DFT results

## CdMnV2O6 [P21/m, #11]
PBE+U results
formation energy: -2.21 eV atom⁻¹

## Ag4BeF4 [I-42m, #121]
DFT-HSE06 results
density: 5.99 g cm⁻³
ΔE vs. competing phases: 27 meV/atom